SrAg4In2Al (R-3m) was studied in r2SCAN meta-GGA, where its plasma frequency equals 5.50 eV, its rms Fermi velocity equals 9.16 ×10⁵ m/s, its resistivity times mean free path equals 15.6 ×10⁻¹⁶ Ω m², its lowest plasma frequency equals 2.76 eV, its highest plasma frequency equals 6.45 eV and its resistivity times mean free path along best axis equals 11.7 ×10⁻¹⁶ Ω m².
Sc5Ag (Cm) was studied in r2SCAN meta-GGA, where its plasma frequency equals 1.86 eV, its rms Fermi velocity equals 2.18 ×10⁵ m/s, its resistivity times mean free path equals 33.9 ×10⁻¹⁶ Ω m², its lowest plasma frequency equals 0.85 eV, its highest plasma frequency equals 2.75 eV and its resistivity times mean free path along best axis equals 16.8 ×10⁻¹⁶ Ω m².
Within r2SCAN meta-GGA, Sc13Ag2 (P-1) is found to have a plasma frequency of 1.28 eV, a rms Fermi velocity of 1.18 ×10⁵ m/s, a resistivity times mean free path of 38.3 ×10⁻¹⁶ Ω m², a lowest plasma frequency of 1.24 eV, a highest plasma frequency of 1.33 eV and a resistivity times mean free path along best axis of 35.2 ×10⁻¹⁶ Ω m².
Within r2SCAN meta-GGA, SrRhInSn (R3m) is found to have a plasma frequency of 4.65 eV, a rms Fermi velocity of 6.51 ×10⁵ m/s, a resistivity times mean free path of 15.2 ×10⁻¹⁶ Ω m², a lowest plasma frequency of 3.95 eV, a highest plasma frequency of 4.97 eV and a resistivity times mean free path along best axis of 13.8 ×10⁻¹⁶ Ω m².
Within r2SCAN meta-GGA, Mg8Ag6Sn (R-3) is found to have a plasma frequency of 4.72 eV, a rms Fermi velocity of 6.93 ×10⁵ m/s, a resistivity times mean free path of 17.1 ×10⁻¹⁶ Ω m², a lowest plasma frequency of 4.24 eV, a highest plasma frequency of 4.94 eV and a resistivity times mean free path along best axis of 16.3 ×10⁻¹⁶ Ω m².
ZrNb2Te6 (C2/m) was studied in r2SCAN+rVV10, where its plasma frequency equals 1.34 eV, its rms Fermi velocity equals 2.77 ×10⁵ m/s, its resistivity times mean free path equals 83.6 ×10⁻¹⁶ Ω m², its lowest plasma frequency equals 0.80 eV, its highest plasma frequency equals 1.62 eV and its resistivity times mean free path along best axis equals 62.3 ×10⁻¹⁶ Ω m².
Within r2SCAN meta-GGA, InNb6S8 (P-3) is found to have a plasma frequency of 2.60 eV, a rms Fermi velocity of 5.04 ×10⁵ m/s, a resistivity times mean free path of 38.7 ×10⁻¹⁶ Ω m², a lowest plasma frequency of 0.56 eV, a highest plasma frequency of 4.43 eV and a resistivity times mean free path along best axis of 13.4 ×10⁻¹⁶ Ω m².
Sr6PdAu2 (Pnnm) was studied in r2SCAN meta-GGA, where its plasma frequency equals 1.41 eV, its rms Fermi velocity equals 2.99 ×10⁵ m/s, its resistivity times mean free path equals 79.9 ×10⁻¹⁶ Ω m², its lowest plasma frequency equals 1.21 eV, its highest plasma frequency equals 1.70 eV and its resistivity times mean free path along best axis equals 57.4 ×10⁻¹⁶ Ω m².
Y5SnGe2 (I4/mcm) was studied in r2SCAN meta-GGA, where its plasma frequency equals 1.59 eV, its rms Fermi velocity equals 2.09 ×10⁵ m/s, its resistivity times mean free path equals 45.6 ×10⁻¹⁶ Ω m², its lowest plasma frequency equals 1.56 eV, its highest plasma frequency equals 1.66 eV and its resistivity times mean free path along best axis equals 42.5 ×10⁻¹⁶ Ω m².
Y2RhCu3 (Fmmm) was studied in r2SCAN meta-GGA, where its plasma frequency equals 4.04 eV, its rms Fermi velocity equals 4.48 ×10⁵ m/s, its resistivity times mean free path equals 14.9 ×10⁻¹⁶ Ω m², its lowest plasma frequency equals 3.54 eV, its highest plasma frequency equals 4.45 eV and its resistivity times mean free path along best axis equals 12.5 ×10⁻¹⁶ Ω m².
Within r2SCAN meta-GGA, La5ScMg6 (Cmmm) is found to have a plasma frequency of 2.33 eV, a rms Fermi velocity of 2.43 ×10⁵ m/s, a resistivity times mean free path of 24.5 ×10⁻¹⁶ Ω m², a lowest plasma frequency of 2.17 eV, a highest plasma frequency of 2.50 eV and a resistivity times mean free path along best axis of 20.1 ×10⁻¹⁶ Ω m².
Ti3TaIn2 (P4/mmm) was studied in r2SCAN meta-GGA, where its plasma frequency equals 2.77 eV, its rms Fermi velocity equals 3.79 ×10⁵ m/s, its resistivity times mean free path equals 26.0 ×10⁻¹⁶ Ω m², its lowest plasma frequency equals 0.89 eV, its highest plasma frequency equals 3.33 eV and its resistivity times mean free path along best axis equals 18.2 ×10⁻¹⁶ Ω m².
Ni3RuGe2 (Pmc21) was studied in r2SCAN meta-GGA, where its plasma frequency equals 2.03 eV, its rms Fermi velocity equals 2.31 ×10⁵ m/s, its resistivity times mean free path equals 29.6 ×10⁻¹⁶ Ω m², its lowest plasma frequency equals 1.62 eV, its highest plasma frequency equals 2.24 eV and its resistivity times mean free path along best axis equals 23.7 ×10⁻¹⁶ Ω m².
Within r2SCAN meta-GGA, YPtCu (Cmcm) is found to have a plasma frequency of 3.89 eV, a rms Fermi velocity of 4.84 ×10⁵ m/s, a resistivity times mean free path of 17.4 ×10⁻¹⁶ Ω m², a lowest plasma frequency of 3.09 eV, a highest plasma frequency of 4.39 eV and a resistivity times mean free path along best axis of 14.8 ×10⁻¹⁶ Ω m².
Within r2SCAN meta-GGA, V2WMo5 (I4/mmm) is found to have a plasma frequency of 6.70 eV, a rms Fermi velocity of 7.72 ×10⁵ m/s, a resistivity times mean free path of 9.19 ×10⁻¹⁶ Ω m², a lowest plasma frequency of 6.69 eV, a highest plasma frequency of 6.72 eV and a resistivity times mean free path along best axis of 9.16 ×10⁻¹⁶ Ω m².
YRhIrIn (F-43m) was studied in r2SCAN meta-GGA, where its plasma frequency equals 3.06 eV, its rms Fermi velocity equals 4.92 ×10⁵ m/s and its resistivity times mean free path equals 30.7 ×10⁻¹⁶ Ω m².